Computed values

r²SCAN with HSE06 band edges gives substitutional aluminum on the germanium site in ordered Ge₀.₁₂₅Si₀.₈₇₅ (space group P-43m) (growth conditions giving the lowest defect formation energy) a formation energy with Fermi level in mid gap of 0.81 eV.